Simulation summary

Sr2V3O8 (C2/m, No. 12) by r²SCAN+U (remark: the magnetic order is undecided) -> magnetic moment 3.00 μB per formula unit
Ag2CoO2 (R-3m) by RPBE -> total spin moment 0.22 μB/formula unit
FePtPd2Ni2 (C2, No. 5) by GGA-PBEsol (remark: another spin order may be lower) -> net moment 5.24 μB/formula unit
NaGdGa6 (P4/mmm) by r²SCAN+D3(BJ) (remark: another spin order may be lower) -> total magnetic moment per formula unit 7.15 Bohr magnetons
MgCoNi2N (P4/mmm) by HSE (remark: another spin order may be lower) -> total magnetic moment 2.00 μB per formula unit
RbCuMg3Te4 (C2/m) by HSEsol -> magnetic moment per formula unit 0.00 μB
Sn2SbO6 (P2_1/c, No. 14) by r²SCAN+rVV10 -> total magnetic moment 0.00 μB/formula unit
MgZrN2 (R-3m, No. 166) by r²SCAN -> magnetic moment 0.00 μB per formula unit
delafossite AuAlO2 (R-3m, No. 166) by r²SCAN -> total magnetic moment 0.00 μB per formula unit
GdOsH4 (C222_1, No. 20) by r²SCAN (remark: the magnetic order is undecided) -> total spin moment 7.1 μB/formula unit
HoFe3Cu2 (P6/mmm, No. 191) by HSE (remark: another spin order may be lower) -> total magnetic moment 12.34 μB per formula unit
Ti2Ge3 (Cmce, No. 64) by r²SCAN -> magnetic moment 0.00 μB per formula unit